First-principles data

With r2SCAN, we obtain for Mn5Si3 (space group No. 193) a cell volume of 174.9 Å³ and a number of atoms in the cell of 16.

With PBEsol, we obtain for BaIr2Cd (space group No. 166) a volume of the conventional unit cell (hexagonal axes) of 304.5 Å³ and a number of formula units Z of 3.